Simulation summary

## Rb2Cu2SnTe4 (C2/c)
r2SCAN results
heat of formation: -0.57 eV per atom

## InP2Se3Y6 (C2/m)
r2SCAN results
occupied P 3p band centre relative to E_F: -3.27 eV
occupation n_4p per Se atom: 4.7
occupied Se 4p band centre relative to E_F: -4.62 eV

## Ba2Cu4Ge3In (P-4m2)
r2SCAN results
intensity reflection coefficient at 450 nm: 35 %
intensity reflection coefficient at 550 nm: 47 %
intensity reflection coefficient at 633 nm: 56 %
intensity reflection coefficient at 650 nm: 56 %

## Ca2CuInS4 (I-42m)
PBEsol results
remark: without LO-TO splitting
highest phonon wavenumber at q = 0 (without LO–TO splitting): 295 1/cm

## Co4MoPt (F-43m)
MVS results
remark: doubtful
electronic DOS in a window of about ±0.4 eV centered on the Fermi energy: 1.218 states/eV per atom
spin polarization near the Fermi level: -54.61 %
largest on-site spin moment: 1.830 μ_B

## Ca4Ni4Si3 (Cmcm)
r2SCAN results
PDOS(E_F) of calcium 3d orbitals per eV per atom of Ca: 0.23
PDOS(E_F) of nickel 3d orbitals per eV per atom of Ni: 0.43
PDOS(E_F) of silicon 3p orbitals per eV per atom of Si: 0.36

## Cu3FePt12 (P4/mmm)
r2SCAN results
site-resolved magnetic moment (Fe): 3.56 μ_B

## IrGe4 (P3121)
r²SCAN+rVV10 results
K_0: 127 GPa

## SiTe4Y5 (I4/m), (110) surface
r²SCAN+rVV10 results
E_surf: 0.76 J m-2

## Cr2TaNbC4 (R-3m)
PBEsol results
K_0: 288 GPa

## O24P6SnV5 (P1)
r²SCAN+U results
PDOS(E_F) of tin 5s orbitals per eV per atom of Sn: 0.001
PDOS(E_F) of tin 5p orbitals per eV per atom of Sn: 0.006
PDOS(E_F) of vanadium 3d orbitals per eV per atom of V: 1.40
PDOS(E_F) of phosphorus 3p orbitals per eV per atom of P: 0.008
PDOS(E_F) of oxygen 2p orbitals per eV per atom of O: 0.043

## NNbTi4 (C2/c)
r2SCAN results
unscreened Drude plasma energy: 2.23 eV
minimum unscreened plasma energy over polarizations: 2.01 eV
lowest-energy plasmon: 17.67 eV
solar absorptance α_s (opaque): 41 %
visible light transmittance of a 10 nm film: 22 %
spectral extent of optical hyperbolicity: 0.00 eV